Computed values

DFT-r2SCAN gives B2 IrAl [Pm-3m] a modulus of rigidity (G) of 131 GPa and an elastic modulus of 335 GPa.

r2SCAN+rVV10 gives Ba6Sn2NF [Fm-3m] a modulus of rigidity (G) of 25.9 GPa, an elastic modulus of 62.9 GPa, a Poisson's ratio of 0.21, a theoretical density of 5.48 g/cm3, a bulk modulus of 36.7 GPa and a universal elastic anisotropy (A_U) of 0.02.

DFT-r2SCAN gives Ti2Rh9Pd [P4/mmm] a modulus of rigidity (G) of 130 GPa, an elastic modulus of 333 GPa, a Poisson's ratio of 0.28, a theoretical density of 11.2 g/cm3, a bulk modulus of 252 GPa and a universal elastic anisotropy (A_U) of 0.55.

DFT-r2SCAN predicts that BaMoTeO5F2 [P21/c] has a modulus of rigidity (G) of 21 GPa and an elastic modulus of 54 GPa.

DFT-r2SCAN gives CaRuP [P4/nmm] a modulus of rigidity (G) of 47.6 GPa, an elastic modulus of 116 GPa, a Poisson's ratio of 0.22, a theoretical density of 5.16 g/cm3, a bulk modulus of 42.2 GPa and a universal elastic anisotropy (A_U) of 5.6.

DFT-r2SCAN predicts that VRh2Al3 [P4/mmm] has a modulus of rigidity (G) of 93.6 GPa, an elastic modulus of 237 GPa, a Poisson's ratio of 0.27, a theoretical density of 6.82 g/cm3, a bulk modulus of 170 GPa and a universal elastic anisotropy (A_U) of 0.73.

r2SCAN+rVV10 gives Sr2Mg2As3 [C2/m] a modulus of rigidity (G) of 35.8 GPa, an elastic modulus of 86.9 GPa, a Poisson's ratio of 0.21, a theoretical density of 4.14 g/cm3, a bulk modulus of 50.4 GPa and a universal elastic anisotropy (A_U) of 0.11.

r2SCAN+rVV10 gives half-Heusler ScNiBi a modulus of rigidity (G) of 63 GPa and an elastic modulus of 157 GPa.

DFT-r2SCAN gives K6InF12 [R-3] a modulus of rigidity (G) of 10.4 GPa, an elastic modulus of 27.8 GPa, a Poisson's ratio of 0.34, a theoretical density of 2.65 g/cm3, a bulk modulus of 28.1 GPa and a universal elastic anisotropy (A_U) of 0.29.

DFT-r2SCAN gives FePt2 [I4/mmm] a modulus of rigidity (G) of 85 GPa and an elastic modulus of 228 GPa.

DFT-r2SCAN gives Ca3Cu8 [Im-3m] a modulus of rigidity (G) of 32.8 GPa, an elastic modulus of 85.5 GPa, a Poisson's ratio of 0.30, a theoretical density of 5.68 g/cm3, a bulk modulus of 72.4 GPa and a universal elastic anisotropy (A_U) of 0.03.

DFT-r2SCAN predicts that La5In2Ge [Pbam] has a modulus of rigidity (G) of 21.3 GPa, an elastic modulus of 54.8 GPa, a Poisson's ratio of 0.29, a theoretical density of 6.50 g/cm3, a bulk modulus of 40.6 GPa and a universal elastic anisotropy (A_U) of 0.76.

DFT-r2SCAN gives T2-MgAl2C2 a modulus of rigidity (G) of 101 GPa, an elastic modulus of 245 GPa, a Poisson's ratio of 0.22, a theoretical density of 2.98 g/cm3, a bulk modulus of 140 GPa and a universal elastic anisotropy (A_U) of 1.8.

DFT-r2SCAN gives Ba3PdSn2O9 [P-3m1] a modulus of rigidity (G) of 99.5 GPa, an elastic modulus of 246 GPa, a Poisson's ratio of 0.24, a theoretical density of 7.24 g/cm3, a bulk modulus of 155 GPa and a universal elastic anisotropy (A_U) of 0.01.

DFT-r2SCAN gives Rb5Co2O4 [P-1] a modulus of rigidity (G) of 9.5 GPa, an elastic modulus of 25.6 GPa, a Poisson's ratio of 0.35, a theoretical density of 4.01 g/cm3, a bulk modulus of 27.0 GPa and a universal elastic anisotropy (A_U) of 1.3.

DFT-r2SCAN predicts that BaB2Se4 [I4/m] has a modulus of rigidity (G) of 8.6 GPa, an elastic modulus of 23.3 GPa, a Poisson's ratio of 0.36, a theoretical density of 4.68 g/cm3, a bulk modulus of 26.6 GPa and a universal elastic anisotropy (A_U) of 29.